NbNiSi in Imma / DFT-r2SCAN / unit-cell volume (Z = 4): 155.7 Å³
LiLaAg₂ in #123 / PW91 / unit-cell volume (4 atoms): 92.53 Å³ / volume per atom: 23.13 Å³
LaNi₂GeSb in #129 / PET-OMat-S (machine-learned potential) / unit-cell volume (10 atoms): 187.8 Å³ / volume per atom: 18.78 Å³
NaScF4 in P3 / DFT-r2SCAN / unit-cell volume: 189.4 Å³ / number of formula units Z: 3
Cu3Mo2Cl9 in R32 / r²SCAN+rVV10 / unit-cell volume (hexagonal axes): 1030 Å³ / number of atoms in the cell: 42
La6Au2In in Immm / DFT-r2SCAN / unit-cell volume: 1183 Å³ / number of atoms in the cell: 36
AgInO(AsO4) in P-1 / DFT-r2SCAN / unit-cell volume (Z = 4): 425.0 Å³ / volume per atom: 13.28 Å³
Ga4Te3Se in P3m1 / DFT (LDA) / unit-cell volume: 219.9 Å³ / number of formula units Z: 1
RhCo₃ in #25 / MACE-MPA-0 (machine-learned potential) / unit-cell volume: 47.67 Å³ / number of formula units Z: 1
RuCo₂Ni in #160 / DFT-PBEsol / unit-cell volume (hexagonal axes): 135.5 Å³ / number of formula units Z: 3
KHg(CN)₂I in #63 / r²SCAN+rVV10 / unit-cell volume (Z = 4): 670.0 Å³
Li₄SiGeO₆ in #8 / DFT (LDA) / unit-cell volume (24 atoms): 240.1 Å³